{"compound": "Ba2PdSn3", "space_group": "Fmmm, No. 69", "method": "DFT-r2SCAN", "electronic DOS at the Fermi energy [per eV per atom]": 0.54}
{"compound": "HfNb3Mo2", "space_group": "P4/mmm, No. 123", "method": "DFT-r2SCAN", "electronic DOS at the Fermi energy [per eV per atom]": 1.07}
{"compound": "NbPS", "space_group": "Immm, No. 71", "method": "DFT-r2SCAN", "electronic DOS at the Fermi energy [per eV per atom]": 0.46}
{"compound": "La2RuRh3Si4", "space_group": "P-4m2, No. 115", "method": "DFT-r2SCAN", "electronic DOS at the Fermi energy [per eV per atom]": 0.37}
{"compound": "PtCuGa4", "space_group": "P4/mmm", "method": "DFT-r2SCAN", "electronic DOS at the Fermi energy [per eV per atom]": 0.33}
{"compound": "SrCo2AsN", "space_group": "Cmcm, No. 63", "method": "DFT-r2SCAN", "electronic DOS at the Fermi energy [per eV per atom]": 0.50}
{"compound": "Li4FePtO6", "space_group": "C2, No. 5", "method": "r2SCAN+U", "electronic DOS at the Fermi energy [per eV per atom]": 0.41}
{"compound": "ScNiRu2C", "space_group": "P4/mmm, No. 123", "method": "DFT-r2SCAN", "electronic DOS at the Fermi energy [per eV per atom]": 0.25}
{"compound": "PdNb4S8", "space_group": "P63/mmc, No. 194", "method": "DFT-r2SCAN", "electronic DOS at the Fermi energy [per eV per atom]": 0.64}
{"compound": "TiPd5Au6", "space_group": "Cmmm, No. 65", "method": "DFT-r2SCAN", "electronic DOS at the Fermi energy [per eV per atom]": 0.45}
{"compound": "YCoGa2", "space_group": "Pnma, No. 62", "method": "DFT-r2SCAN", "electronic DOS at the Fermi energy [per eV per atom]": 0.52}
{"compound": "Y3AgGa12", "space_group": "P4/mmm, No. 123", "method": "DFT-r2SCAN", "electronic DOS at the Fermi energy [per eV per atom]": 0.31}
{"compound": "Mn4Zn2CN", "space_group": "P-3m1", "method": "DFT-r2SCAN", "electronic DOS at the Fermi energy [per eV per atom]": 0.53}
{"compound": "V4Rh3Pt2", "space_group": "C2/m, No. 12", "method": "DFT-r2SCAN", "electronic DOS at the Fermi energy [per eV per atom]": 0.78}
{"compound": "YFePt6", "space_group": "P4/mmm, No. 123", "method": "DFT-r2SCAN", "electronic DOS at the Fermi energy [per eV per atom]": 0.61}
{"compound": "YbCuSi", "space_group": "P63/mmc, No. 194", "method": "DFT-r2SCAN", "electronic DOS at the Fermi energy [per eV per atom]": 1.56}